First-principles data

Mn3Co [Pm-3m] by DFT-LDA (remark: doubtful) → cell volume 39.73 Å³, number of formula units Z 1, volume per atom 9.932 Å³